[r2SCAN] rhombohedral HgMg7O8 (No. 166): cell volume V (hexagonal axes) = 473.1 Å³, number of formula units Z = 3, volume per atom = 9.856 Å³
[LDA] rhombohedral CNNbTa (No. 160): unit cell volume (hexagonal axes, 12 atoms) = 128.2 Å³, volume per atom = 10.68 Å³
[PBEsol] monoclinic LuO3Y (No. 8): volume of the unit cell (Z = 4) = 262.6 Å³, volume per atom = 13.13 Å³
[PET-OMat-S (machine-learned potential)] monoclinic RhSnTe (No. 14): unit cell volume = 276.8 Å³, number of formula units Z = 4